{"formula": "NbCu3Se2S2", "sg": "#35", "xc": "r²SCAN", "energy above hull [meV/atom]": 0.0, "cohesive energy [eV/atom]": 4.30, "density [g/cm³]": 4.85}
{"formula": "Ga5P3Se3", "sg": "#25", "xc": "r²SCAN", "energy above hull [meV/atom]": 6, "cohesive energy [eV/atom]": 3.50, "density [g/cm³]": 4.58}
{"formula": "GaPb2CsCl8", "sg": "#2", "xc": "r2SCAN+rVV10", "energy above hull [meV/atom]": 72, "cohesive energy [eV/atom]": 3.29, "density [g/cm³]": 4.34, "formation energy with spin-orbit coupling [eV/atom]": -1.531}
{"formula": "Cs2GdTbTe4", "sg": "P-3m1", "xc": "r2SCAN+rVV10", "remark": "4f levels left out", "energy above hull [meV/atom]": 0.0, "density [g/cm³]": 5.79, "net moment without the 4f moments of Tb [μB per formula unit]": 0.00}
{"formula": "In4AuBiSe8", "sg": "#160", "xc": "r2SCAN+rVV10", "energy above hull [meV/atom]": 46, "cohesive energy [eV/atom]": 3.27, "density [g/cm³]": 6.59, "formation energy with spin-orbit coupling [eV/atom]": -0.496}
{"formula": "HfNF", "sg": "P21/c", "xc": "r²SCAN", "energy above hull [meV/atom]": 0.0, "cohesive energy [eV/atom]": 6.86, "density [g/cm³]": 9.45, "formation energy with spin-orbit coupling [eV/atom]": -2.842}
{"formula": "ZnHgS2", "sg": "#122", "xc": "r²SCAN", "energy above hull [meV/atom]": 22, "cohesive energy [eV/atom]": 2.55, "density [g/cm³]": 6.09, "formation energy with spin-orbit coupling [eV/atom]": -0.597}
{"formula": "Cu2BaCs2H6", "sg": "#12", "xc": "r²SCAN", "energy above hull [meV/atom]": 101, "cohesive energy [eV/atom]": 2.51, "density [g/cm³]": 3.88}
{"formula": "PuLa2Cs3Te6", "sg": "#12", "xc": "r2SCAN+rVV10", "energy above hull [meV/atom]": 0.0, "cohesive energy [eV/atom]": 4.12, "density [g/cm³]": 5.53, "formation energy with spin-orbit coupling [eV/atom]": -1.649}
{"formula": "CuKSeBr6", "sg": "#5", "xc": "r2SCAN+rVV10", "energy above hull [meV/atom]": 109, "cohesive energy [eV/atom]": 2.41, "density [g/cm³]": 3.93}
{"formula": "C24H35I2NO5", "sg": "#1", "xc": "r2SCAN+rVV10", "energy above hull [meV/atom]": 167, "cohesive energy [eV/atom]": 4.53, "density [g/cm³]": 1.69, "formation energy with spin-orbit coupling [eV/atom]": -0.220}
{"formula": "C15H14N4O", "sg": "#2", "xc": "r2SCAN+rVV10", "energy above hull [meV/atom]": 225, "cohesive energy [eV/atom]": 5.05, "density [g/cm³]": 1.44}
{"formula": "MoFeMn2O6", "sg": "#1", "xc": "r2SCAN+U", "energy above hull [meV/atom]": 68, "density [g/cm³]": 5.38}
{"formula": "BeN2H6Cl2", "sg": "#14", "xc": "r2SCAN+rVV10", "energy above hull [meV/atom]": 0.0, "cohesive energy [eV/atom]": 3.64, "density [g/cm³]": 1.55}
{"formula": "ZnCuNa2F6", "sg": "#14", "xc": "r2SCAN+U", "energy above hull [meV/atom]": 9, "density [g/cm³]": 4.16}
{"formula": "Sc2AcCs3Te6", "sg": "#12", "xc": "r2SCAN+rVV10", "energy above hull [meV/atom]": 30, "cohesive energy [eV/atom]": 4.02, "density [g/cm³]": 5.28, "formation energy with spin-orbit coupling [eV/atom]": -1.547}